- N4Rb2ReY (Pc): r²SCAN cell volume per atom 21.0 A^3/atom
- Na2Fe2OS2 (I4/mmm): WC cell volume per atom 15.9 A^3/atom
- Co2F8MgNa (Cmmm): HSE theoretical direct gap E_g^dir 0.61 eV
- CaSSeSn (Pmm2): DFT-LDA (remark: without LO-TO splitting) top zone-centre optical mode 212 cm-1
- AsCeMnO (P4/nmm): r²SCAN convex hull distance ΔE_hull 0.0 meV per atom, cohesion energy 5.37 eV atom⁻¹, density 6.40 g/cm^3
- LiRh (P-6m2): r²SCAN ⟨μ_spin(Rh)⟩ including induced moments 0.35 μB
- double perovskite strontium yttrium ruthenate: r²SCAN r.m.s. amplitude of vibration of strontium parallel to the a axis at 298 K 0.087 Å, root-mean-square displacement of strontium atoms along b at 298 K 0.089 Å, Sr c-axis RMS displacement at 298 K 0.088 Å, r.m.s. amplitude of vibration of yttrium parallel to the a axis at 298 K 0.062 Å, root-mean-square displacement of yttrium atoms along b at 298 K 0.062 Å, Y c-axis RMS displacement at 298 K 0.064 Å
- Al11S16 (P-4m2): r²SCAN orbital-resolved DOS at E_F for Al 3p (eV⁻¹ per Al atom) 0.083, orbital-resolved DOS at E_F for S 3p (eV⁻¹ per S atom) 0.028
- CaN3TiZr (P3m1): r2SCAN+rVV10 density 5.21 g/cm^3, energy above the convex hull of competing phases 76 meV per atom, cohesion energy 6.41 eV atom⁻¹, N(E_F) 0.26 per eV per atom
- Cu4La7O24Sn4Sr (Pm): r²SCAN orbital-resolved DOS at E_F for O 2p (eV⁻¹ per O atom) 0.14
- BiTaO4 (Pnna), Sn on Bi's site, in the growth that favours it most: r2SCAN with HSE06 band edges (remark: further charges may be stable) formation energy at the VBM for charge state +1 -0.67 eV, formation energy at the VBM for charge state 0 1.39 eV, formation energy at the VBM for charge state -1 3.27 eV
- CuO3Ra2 (Immm): r2SCAN+U largest local spin moment inside an integration sphere 0.48 μB
- AlCsO8Si3 (P-1): HSE theoretical energy gap 6.86 eV
- As2Br2ClHg6 (P-1): r2SCAN+rVV10 Br 4p electron count per atom (filled states) 5.6, normalized first moment of the occupied Br 4p projected density of states about E_F -3.24 eV, Cl 3p electron count per atom (filled states) 5.7, normalized first moment of the occupied Cl 3p projected density of states about E_F -2.87 eV
- C13H18N2O3Sn (P-1): r2SCAN + SOC spin splitting ΔE_VB 0.00 meV, valence-band spin-splitting strength α_v 0.00 eV Å, conduction-band spin splitting 0.00 meV, SOC-induced spin-splitting parameter α (conduction band) 0.00 eV Å
- Au6Ba2SiSn (R-3m): r²SCAN Ba 5p electron count per atom (filled states) 6.0, normalized first moment of the occupied Ba 5p projected density of states about E_F -14.32 eV, Au 5d electron count per atom (filled states) 9.7, normalized first moment of the occupied Au 5d projected density of states about E_F -4.87 eV, Sn 5s electron count per atom (filled states) 1.6, normalized first moment of the occupied Sn 5s projected density of states about E_F -8.10 eV
- Ti5O (C2/c): r²SCAN EFG V_zz (O) -0.33 ×10²¹ V/m², EFG asymmetry parameter η at the O site 0.94, magnitude of the O quadrupole coupling constant 0.205 MHz, max. NQR freq. (O) 0.055 MHz
- Ga8Se5S3 (P3m1), neutral Se vacancy (site 4 of 5), 48-atom cell: HSE06+D3(BJ) theoretical width of the largest electronic gap close to E_F 1.121 eV, theoretical HOMO-LUMO gap 1.121 eV
- Pt8Si3B (Cm), (112) surface: r²SCAN specific surface energy 1.49 J m⁻²
- LaFe4Ga8 (I4/mmm): r²SCAN average Bader volume of La 20.6 Å^3, average Bader volume of Fe 13.2 Å^3, average Bader volume of Ga 15.8 Å^3
- CoCrIrV (Pmmm): r²SCAN elastic modulus c11 323 GPa, elastic modulus c12 176 GPa, elastic modulus c13 238 GPa, elastic modulus c22 285 GPa, elastic modulus c23 113 GPa, elastic modulus c33 322 GPa
- N2SbSe2 (C2/m): r2SCAN+rVV10 lightness (L*) 58, colour parameter a* 4, colour coordinate b* -6, colour coordinate C* (CIELAB) 7
- RuZn6 (Fm-3m), no spin: r²SCAN formation energy -0.16 eV atom⁻¹
- Bi2Eu4O (I4/mmm): HSE theoretical bandgap E_g for a single spin orientation 1.29 eV